Hf5ZrAuSn in Pmm2, no. 25 by PET-OMat-S (machine-learned potential) → transverse speed of sound in a polycrystal 2.267 km/s, elastic Debye temperature 271.4 K
Ba2H2BrCl3 in Pm, no. 6 by DFT (PBEsol) → transverse speed of sound in a polycrystal 1.721 km/s, elastic Debye temperature 197.1 K
Ga4AlInN2As4 in P1, no. 1 by PET-OMat-S (machine-learned potential) → transverse speed of sound in a polycrystal 2.868 km/s, elastic Debye temperature 350.8 K
InAl3P3Sb in R3m, no. 160 by DFT (PBEsol) → transverse speed of sound in a polycrystal 3.190 km/s, elastic Debye temperature 368.6 K
Hg3STeSe in P21, no. 4 by Stillinger-Weber (force field) → transverse speed of sound in a polycrystal 1.506 km/s, elastic Debye temperature 164.4 K
Fe3GeAl2 in P4/mmm, no. 123 by DFT (PBEsol) → transverse speed of sound in a polycrystal 4.036 km/s, elastic Debye temperature 592.5 K
InGa3AsSb3 in Amm2, no. 38 by r2SCAN meta-GGA → transverse speed of sound in a polycrystal 2.439 km/s, elastic Debye temperature 263.1 K
Ca4MgZnO6 in C2/m by DFT (PBEsol) → transverse speed of sound in a polycrystal 4.071 km/s, elastic Debye temperature 588.2 K
Fe4PtPd2Ni3 in P4mm, no. 99 by r2SCAN meta-GGA → transverse speed of sound in a polycrystal 2.543 km/s, elastic Debye temperature 365.1 K
Ga4Se3STe2 in Cm, no. 8 by PET-MAD-S 1.6 (machine-learned potential) → transverse speed of sound in a polycrystal 2.026 km/s, elastic Debye temperature 219.1 K
YNaSSe in Cmmm, no. 65 by DFT (PBEsol) → transverse speed of sound in a polycrystal 2.898 km/s, elastic Debye temperature 335.4 K